DFT results

We ran r2SCAN on YZnCuSi2 (I-4m2) and found that its unit-cell volume is 162.7 Å³ and its number of formula units Z is 2.

We ran r²SCAN+rVV10 on ordered GeTe0.5Se0.5 (R-3m) and found that its volume of the unit cell (hexagonal axes) is 288.1 Å³, its number of atoms in the cell is 12 and its volume per atom is 24.01 Å³.

We ran r2SCAN on orthorhombic zinc germanium nitride and found that its unit cell volume is 181.6 Å³ and its number of atoms in the cell is 16.

When Y2Cu2In3 (C2/m) is calculated with r2SCAN, the unit cell volume (14 atoms) is 299.3 Å³ and the volume per atom is 21.38 Å³.

When Mg4ZnTa3N8 (R-3m) is calculated with r2SCAN, the unit cell volume (hexagonal axes) is 498.2 Å³ and the number of atoms in the cell is 48.

We ran r2SCAN on Sc8RhGa3 (P63mc) and found that its volume of the conventional unit cell is 490.6 Å³ and its number of atoms in the cell is 24.

When IGZO (InGaZnO4) (R3m) is calculated with PBEsol, the volume of the conventional unit cell (hexagonal axes) is 245.9 Å³ and the number of atoms in the cell is 21.

When Sc3NbN4 (Pm-3m) is calculated with r2SCAN, the volume of the conventional unit cell is 88.26 Å³ and the number of formula units Z is 1.

We ran PBEsol on HfPd8 (I4/mmm) and found that its conventional cell volume is 269.6 Å³ and its number of atoms in the cell is 18.

When TaVNb4N6 (P-62m) is calculated with PET-MAD-S 1.6 (machine-learned potential), the cell volume V (12 atoms) is 126.9 Å³.

When TaIrRhAl (R3m) is calculated with HISS, the unit cell volume (hexagonal axes) is 177.7 Å³ and the number of formula units Z is 3.

We ran PBEsol on AgInSSe (Cc) and found that its unit-cell volume (Z = 4) is 407.6 Å³.

When RbSr(CO3)F (P-6m2) is calculated with r2SCAN, the unit-cell volume (Z = 1) is 116.2 Å³.

We ran r²SCAN+U on FeInTeO6 (P42nm) and found that its cell volume is 208.6 Å³, its number of formula units Z is 2 and its volume per atom is 11.59 Å³.

When C15 HfW2 (Fd-3m) is calculated with r2SCAN, the unit-cell volume (24 atoms) is 436.6 Å³ and the volume per atom is 18.19 Å³.

When Na2LiWO3Br3 (R3) is calculated with PBEsol, the volume of the conventional unit cell (hexagonal axes, Z = 3) is 570.1 Å³ and the volume per atom is 19.00 Å³.